DFT results

Formula; Space group; Method; Remark; Total spin moment [μB/formula unit]
CoNi₃Cu₂; Pmn2₁; HSE06; another spin order may be lower; 4.32